DFT results

PBE (216 sites) run on NV⁻ in 3C-SiC at (−2, +2, −2)% strain finished: D = 969.6 MHz, rhombic zero-field splitting parameter E = 7.27 MHz, Fermi contact hyperfine coupling a of ¹³C at C1 = 58.7 MHz, anisotropic HFCC b of ¹³C at C1 = 21.3 MHz